DFT results

- R-3m Al4C3(0001) covered by Fm-3m HoAs(100): r²SCAN+rVV10 with HSE06 band edges (remark: this method failed a lab check: a barrier's change between two metals on one substrate; 4f levels left out) electron barrier height 1.20 eV, hole barrier height 0.94 eV
- I-42d CuAlTe2(001) covered by Fd-3m LaPt2(100): r²SCAN+rVV10 with HSE06 band edges (remark: this method failed a lab check: a barrier's change between two metals on one substrate) electron barrier height 1.11 eV, hole barrier height 0.999 eV
- Fe3Si on InAlAs2(001): r²SCAN with HSE06 band edges (remark: this method failed a lab check: a barrier's change between two contacts on one III–V crystal; this method failed a lab check: a barrier's change between two nitrides or other such compounds on Si or Ge) electron barrier height 0.45 eV, hole barrier height 0.91 eV
- Hf2Ni on 4H-SiC(0001): r²SCAN with HSE06 band edges (remark: this method failed its lab check) electron barrier height 1.10 eV, hole barrier height 2.03 eV
- Cc Ga2Se3(010) covered by I4/mmm WSi2(110): r²SCAN+rVV10 with HSE06 band edges (remark: this method failed a lab check: a barrier's change between two metals on one substrate) electron barrier height 0.93 eV, hole barrier height 1.12 eV
- NiAl(110)–baddeleyite-type HfO2(−111) interface: r²SCAN+rVV10 with HSE06 band edges electron barrier height 1.95 eV
- Cmc21 HfGeTe4(010) covered by P63/mmc Tm(0001): r²SCAN+rVV10 with HSE06 band edges (remark: this method failed a lab check: a barrier's change between two metals on one substrate; 4f levels left out) electron barrier height 0.18 eV, hole barrier height 0.47 eV
- P63mc BeO(11-20) covered by Im-3m Mo(110): r²SCAN+rVV10 with HSE06 band edges (remark: this method failed a lab check: a barrier's change between two metals on one substrate) electron barrier height 4.89 eV, hole barrier height 4.71 eV